First-principles data

Formula, Space group, System, Theory, Remark, Result
Ba2In2As2P, C2/m, -, r2SCAN+rVV10, -, "absorption cross section per particle volume (C_abs/V) for a small sphere immersed in water, 400 to 700 nm 8.6 μm²/μm³; absorption cross section per particle volume (C_abs/V) for a small sphere immersed in water, 700 to 1350 nm 5.7 μm²/μm³"
Sr4Bi6O19, I23, mobile electrons, r2SCAN with spin–orbit coupling, "The undoped crystal's own electrons and holes change the coefficient by 10 μV/K or more up to 10¹⁹ per cm³ at 900 K, and the second set's often at heavier doping and lower temperature too. Those values hang on the gap, and on giving electrons and holes the same relaxation time. r2SCAN usually makes a gap too narrow. HSE06 gives these bands a gap of 1.57 eV", largest ratio of power factor to scattering time at room temperature 2.5 ×10¹⁰ W/(m K² s); largest ratio of power factor to scattering time at 600 K 6.8 ×10¹⁰ W/(m K² s); largest ratio of power factor to scattering time at 900 K 12 ×10¹⁰ W/(m K² s)
C12H4N2S2, P-1, -, r2SCAN+rVV10, -, density-of-states mass of conduction electrons 2.7 m_e; effective density of states in the conduction band at room temperature 1.1e+20 cm⁻³; energy difference between the first and second conduction bands 0.03 eV; effective mass (holes) 3.0 m_e; valence-band density-of-states effective mass 5.4 m_e; effective density of states in the valence band at room temperature 3.1e+20 cm⁻³
ScCrO4, Cmcm, "Mo(Cr) defect, 1 in every 6 substituted", AM05, doubtful: it includes the strain energy of another functional's geometry, substitution energy E_sub -0.17 eV